{"compound": "Sr2TmReO6", "space_group": "Fm-3m", "method": "r²SCAN", "E_f [eV per atom]": -2.92}
{"compound": "CaY2S4", "space_group": "Cmcm", "method": "r²SCAN", "B/G": 2.02, "speed of longitudinal sound waves [km/s]": 5.75, "shear-wave speed c_s [km/s]": 3.14, "v_m [km/s]": 3.50, "T_D [K]": 362, "κ_min [W/(m·K)]": 0.81}
{"compound": "Ga2O3", "space_group": "P6_3/mmc", "system": "300 K", "method": "r²SCAN", "phononic part of the thermal conductivity for heat flow along the crystallographic a axis [W/(m·K)]": 5.9, "LTC along the b-axis [W/(m·K)]": 5.9, "LTC along the c-axis [W/(m·K)]": 6.7, "measured": "Ga2O3 (β, C2/m): thermal conductivity = 21 W/(m K)"}
{"compound": "LaRh3Si2", "space_group": "Imma", "method": "r²SCAN", "volume [Å³ per atom]": 16.4}
{"compound": "La2HfZrO7", "space_group": "Cm", "system": "at 5 GPa", "method": "HLE17", "calculated min. direct gap [eV]": 2.779}
{"compound": "KNbCl6", "space_group": "C2/c", "method": "HSE", "calculated band gap [eV]": 3.23}
{"compound": "Ag2V2O7", "space_group": "C2/m", "method": "r²SCAN", "energy above the ground-state hull [meV per atom]": 89, "cohesive energy per atom [eV per atom]": 4.78, "mass per unit volume [g/cm^3]": 4.73}
{"compound": "interface of GaAs0.75Sb0.25 with Al0.125Ga0.875As on a (001) GaAs substrate", "method": "HSE06+SOC", "CBM of the second layer relative to the first layer [eV]": 0.0412, "VBM of the first layer relative to the second layer [eV]": 0.457, "calculated band gap E_g of the first layer [eV]": 0.941, "calculated band gap E_g of the second layer [eV]": 1.44}
{"compound": "TiSn9O20", "space_group": "C2/m", "method": "r²SCAN", "energy separation between the two highest valence bands [eV]": 0.40}
{"compound": "C11H17N5S2", "space_group": "P-1", "method": "r2SCAN+rVV10", "effective hole mass 17° away from the [1−10] direction [m_0]": 2.9, "effective hole mass 10° away from the [111] direction [m_0]": 15, "effective hole mass 10° away from the [10−1] direction [m_0]": 45}
{"compound": "Ca2YMgO", "space_group": "P4/mmm", "method": "r²SCAN", "principal EFG component V_zz at the Mg site [×10²¹ V/m²]": 1.06, "EFG asymmetry (Mg)": 0.00, "magnitude of C_Q(Mg) [MHz]": 5.12, "highest-frequency Mg NQR line [MHz]": 1.53, "principal EFG component V_zz at the O site [×10²¹ V/m²]": -2.14, "EFG asymmetry (O)": 0.00}
{"compound": "Cs2Zn3S4", "space_group": "Ibam", "method": "the study of doping limits (r2SCAN, against HSE06's band edges)", "E_CBM − E_pin for n-type doping [eV]": 0.88, "p-type Fermi-level pinning energy above the valence-band maximum [eV]": 0.61, "larger of the doping-limit offsets E_C − E_lim(n) and E_lim(p) − E_V [eV]": 0.88}